Computed values

We ran PBEsol+DMFT on Ti5Co4Ag (space group P4/mmm) and found that its Sommerfeld coefficient γ is 48.32 mJ/(mol K²).